compound	space group	system	functional	remark	result	experiment
CaLaNi	Cmcm	-	optB86b-vdW	doubtful: it includes the strain energy of another functional's geometry	energy of formation -0.22 eV/atom	-
Bi8Se9 (0001)	R-3m	Se-terminated, with Bi, Se, Bi, Se, Se, Bi, Se, Bi, Se and Se beneath	r2SCAN+rVV10	-	work function 5.13 eV	-
LaAgSeSO8	P3m1	-	DFT-HSE06	-	calculated band gap 4.57 eV	-
RbAs4O6I	P6/mmm	-	r2SCAN+rVV10 shifted to the HSE06 gap	-	refractive index at long wavelengths 2.04; electronic permittivity 4.17; refractive index at 589 nm 2.11; birefringence at long wavelengths 0.157; birefringence at 589 nm 0.182; Abbe number 20	-
CaIn2O4	Fd-3m	In on the Ca site, at the chemical potential limit most favorable to the defect	r2SCAN with HSE06 band edges	further charges may be stable	formation energy with Fermi level in mid gap -1.25 eV	-
C13H13BrO3	Cc	-	r2SCAN+rVV10	-	nearest neighbours (C–H) 1.08 Å; nearest neighbours (C–O) 1.22 Å; nearest neighbours (C–C) 1.39 Å; nearest neighbours (C–Br) 1.91 Å	-
Er(SeO3)Cl	Pnma	T/K = 600	DFT-r2SCAN	-	median free path (heat carriers) 7.7 nm; median speed (heat carriers) 2.2 km/s; median lifetime (heat carriers) 3.0 ps	-
LaSbTe	P4/nmm	-	r2SCAN+rVV10	-	mean Bader charge (La) 1.63 e; mean Bader charge (Sb) -0.52 e; mean Bader charge (Te) -1.12 e	-
MgAl2O4	P3m1	T/K = 600	DFT-r2SCAN	-	cubic forces at classical thermal displacements percent of harmonic 17; four phonon percent of heat carrying phonons scattering 4	-
ordered BaGa0.5Al1.5	Pmm2	-	DFT-r2SCAN	-	elastic constant (C11) 88.3 GPa; elastic constant (C12) 16.6 GPa; elastic constant (C13) 26.5 GPa; elastic constant (C22) 60.4 GPa; elastic constant (C23) 16.0 GPa; elastic constant (C33) 90.5 GPa	-
geikielite (MgTiO3)	R-3	Pd-on-Ti substitution, 1 out of 8	r2SCAN+rVV10	-	substitution energy 9.05 eV	-
C30H28N6NiO4S2	P-1	-	r2SCAN+rVV10	-	field gradient Vzz (Ni) -17.0 ×10²¹ V/m²; field gradient's asymmetry (Ni) 0.50; quadrupole coupling size (Ni) 66.6 MHz; highest NQR line (Ni) 34.6 MHz; field gradient Vzz (S) 18.4 ×10²¹ V/m²; field gradient's asymmetry (S) 0.37	-
SiCl4	I-43m	at 0.5 GPa	TASK	-	onset of strong absorption (10 per μm) 8.749 eV; reflectance at 589 nm 4.267 %; refractive index at 589 nm 1.521; extinction coefficient at 589 nm 0.000; refractive index at 193 nm 1.674; extinction coefficient at 193 nm 0.000	-
Y5PtAu4 (110)	P4/mmm	d_slab = 10.0 Å	DFT-PBEsol	-	density of states within about 0.2 eV of the Fermi level 0.797 states/eV per atom	-
Y3IrS2	I4/mmm	-	DFT-r2SCAN	metallic, and in good metals electrons carry most of the heat	bulk over shear modulus 1.96; longitudinal sound speed 4.82 km/s; transverse sound speed 2.65 km/s; mean sound speed 2.96 km/s; Debye temperature 313 K; minimum lattice thermal conductivity 0.71 W/(m K)	-
CaZnOS	Pnma	-	DFT-r2SCAN	-	rms displacement along one axis at 0 K (Ca) 0.050 Å; rms displacement along one axis at 0 K (Zn) 0.045 Å; rms displacement along one axis at 0 K (O) 0.057 Å; rms displacement along one axis at 0 K (S) 0.051 Å	-
ZnInGaO4	R3m	Ge-on-Zn substitution, at the chemical potential limit most favorable to the defect	r2SCAN with HSE06 band edges	further charges may be stable	formation energy with Fermi level in mid gap -2.26 eV	-
Ba2Zr6PCl17	I4/m	-	r2SCAN+rVV10	-	mean Bader charge (Ba) 1.65 e; mean Bader charge (Zr) 1.93 e; mean Bader charge (P) -2.43 e; mean Bader charge (Cl) -0.73 e	-
hexagonal BN(0001) with a CdBr2(0001) overlayer	-	-	r2SCAN+rVV10	-	work of separation 0.27 J/m²; shortest distance across 3.46 Å; interface dipole 0.16 eV	-
Sc6MnSb2 (0001)	P-62m	Sc3Mn-terminated, with Sc3Sb2 beneath and, on the other side, Sc3Sb2-terminated, with Sc3Mn beneath	DFT-r2SCAN	-	mean surface energy 1.28 J/m²; mean tensile surface stress averaged over directions 1.2 N/m	-
MgCd3S4	P-43m	-1.6% biaxial strain in the (001) plane	DFT-PBEsol	-	lowest optical phonon at the zone centre (negative if imaginary) 51.26 cm⁻¹	-
Ti2FeN	P4/nmm	-	DFT-r2SCAN	-	density 6.02 g/cm³; energy above competing phases 52 meV/atom; cohesive energy 5.78 eV/atom; states at Fermi level 0.46 per eV per atom	-
α-Y	-	-	vdW-DF2	-	isotropic shear modulus 22.7 GPa; isotropic Young's modulus 57.7 GPa; isotropic Poisson's ratio 0.270; elastic constant C11 70.0 GPa; elastic constant C13 24.1 GPa	shear modulus = 25.5 GPa (α), Young's modulus = 66.3 GPa (hcp, production-grade metal), Poisson's ratio = 0.243 (298 K), C11 = 80.3 GPa (hexagonal, single crystal, 200 K), C13 = 21 GPa
a-Hf–Lu–O (20.5 at.% Hf, 15.4 at.% Lu and 64.1 at.% O)	-	-	DFT-r2SCAN	a learned potential made the glass	static dielectric constant 18.2	-